Calculated properties

YB (space group Cmcm, #63) was studied in WC, where its conventional cell volume (Z = 4) equals 141.9 Å³. In3Pd2TiZr2 (space group Amm2, #38) was studied in PET-OMat-S (machine-learned potential), where its unit-cell volume equals 321.3 Å³ and its number of atoms in the cell equals 16. Within WC, zinc-blende SiGe (space group F-43m, #216) is found to have a unit cell volume of 173.8 Å³, a number of formula units Z of 4 and a volume per atom of 21.73 Å³. Fe4BaRaO8 (space group P312, #149) was studied in r2SCAN+U, where its volume of the unit cell (14 atoms) equals 232.4 Å³. IrB (iridium monoboride) (space group P63/mmc, #194) was studied in r2SCAN meta-GGA, where its unit cell volume (8 atoms) equals 87.52 Å³. Within r2SCAN meta-GGA, SrPdNiAl5 (space group Imm2) is found to have a unit cell volume of 290.4 Å³ and a number of formula units Z of 2. Within r2SCAN+rVV10, KHoZnSe3 (space group Cmcm) is found to have a conventional cell volume of 634.3 Å³ and a number of formula units Z of 4. Cs3TaO8 (space group I-42m) was studied in DFT-LDA, where its cell volume equals 412.9 Å³ and its number of formula units Z equals 2. Within PET-MAD-S 1.6 (machine-learned potential), Ca2AlNS2 (space group Cmc21) is found to have a unit cell volume of 508.1 Å³, a number of atoms in the cell of 24 and a volume per atom of 21.17 Å³. Within r2SCAN meta-GGA, Hf2BN (space group R3m, #160) is found to have a cell volume (hexagonal axes, 24 atoms) of 297.4 Å³. Within HSE06 hybrid DFT, Sn5Si3 (space group Amm2, #38) is found to have a unit-cell volume of 462.0 Å³, a number of formula units Z of 2 and a volume per atom of 28.87 Å³. NiSi (nickel monosilicide) (space group Pmmn, #59) was studied in DFT-LDA, where its volume of the unit cell equals 44.47 Å³ and its number of atoms in the cell equals 4. Within r2SCAN meta-GGA, MgCdZn4P4 (space group C2/m) is found to have a conventional cell volume of 355.4 Å³ and a number of atoms in the cell of 20. WNa3O3F3 (space group R3, #146) was studied in r2SCAN+D3(BJ)-ATM, where its volume of the conventional unit cell (hexagonal axes, Z = 3) equals 390.1 Å³. Within r2SCAN meta-GGA, Mn2Cr2TiHf (space group Imm2, #44) is found to have a unit cell volume (12 atoms) of 179.9 Å³. Within PET-OMat-S (machine-learned potential), BAl3PSbAs2 (space group Amm2, #38) is found to have a cell volume (16 atoms) of 347.7 Å³.